Simulation summary

When a Mg vacancy in Al1 La3 Mg1 S7 in P6_3, No. 173 is calculated with r2SCAN with HSE06 band edges (remark: further charges may be stable), the transition level ε(+2/0) measured from the VBM is 0.53 eV, the transition level ε(+2/0) measured down from the CBM is 2.84 eV, the transition level ε(0/-2) measured from the VBM is 0.66 eV and the transition level ε(0/-2) measured down from the CBM is 2.71 eV. When Ba1 Co1 Cu1 La1 O5 in P4mm, No. 99 is calculated with r2SCAN+U, the heat of formation is -2.3 eV/atom.